First-principles data

Calculations on La2RhGe3 (Fmmm) with r²SCAN yield a principal component of the electric field gradient at the rhodium site of 12.5 ×10²¹ V/m² and a η_Q(Rh) of 0.13.
With AM05, we obtain for monoclinic H1 O1 Se1 Y1 (P2_1/m, no. 11) a one-third of the trace of the high-frequency dielectric tensor of 5.544 and a directionally averaged long-wavelength refractive index of 2.355.